DFT results

With LDA, we obtain for Cr₂SSe [No. 99] (remark: another spin order may be lower) a magnetic moment of 0.62 μB per formula unit.

Calculations on Fe4O5 [Cmcm] with r2SCAN+rVV10 (remark: not the ground state) yield a net magnetic moment of 18.0 μB per formula unit.

Calculations on ScWFe [No. 74] with PBEsol (remark: other calculations of this phase find no net moment) yield a net magnetic moment of 0.52 μB per formula unit.

Calculations on clinopyroxene CaZnGe₂O₆ with HSE06 yield a magnetic moment of 0.00 μB/formula unit.

With HSE06, we obtain for GaAl₂RhO₆ [No. 146] a total magnetic moment per formula unit of 0.00 μB.

With r2SCAN+rVV10, we obtain for LaMgTe₂ [No. 38] a magnetic moment of 0.00 μB/formula unit.

Calculations on CaZrO [No. 160] with r²SCAN yield a total magnetic moment of 0.00 μB per formula unit.

With r2SCAN+rVV10, we obtain for Co₃CrO₄(OH)₄ [No. 6] a net magnetisation of 0.00 μB per formula unit.